Simulation summary

Formula  Symmetry  Method  Result
LaO(NO₃)  Pcca  r2SCAN+rVV10  C11 144 GPa; C12 52.6 GPa; C13 46.0 GPa; C22 66.0 GPa; C23 51.6 GPa; C33 144 GPa
RbScO₂  P6₃/mmc  r2SCAN+rVV10  bulk modulus B 110 GPa